First-principles data

[PBEsol, Reuss's bound at 300 K] PbTl₄RhPr [P4/mmm, #123]: Reuss lower bound on the bulk modulus at room temperature from GGA-PBEsol = 62.1 GPa
[PBEsol, Reuss's bound at 300 K] Sn₇In [P4̄3m, #215]: Reuss lower bound on the bulk modulus at room temperature from GGA-PBEsol = 39.1 GPa